| crystal | space group | functional | result |
|---|---|---|---|
| Na2Ba4Tc2O11 | Amm2 | r2SCAN shifted to the HSE06 gap | calculated onset above band gap 0.08 eV; onset of direct absorption at 10 per μm 1.73 eV |
| Al2InP2As | P3m1, #156 | HSE06 hybrid DFT | electron effective mass 0.38 m_e |